DFT results

crystal  space group  functional  C_V,m at 50 K [J/(mol K)]  C_V,m at 100 K [J/(mol K)]  C_V,m at 200 K [J/(mol K)]  C_V,m at 298 K [J/(mol K)]  C_V,m at 600 K [J/(mol K)]  C_V,m at 1000 K [J/(mol K)]
MnV2Se2S2  #12  r2SCAN  35.0  95.2  146.3  161.0  170.8  173.6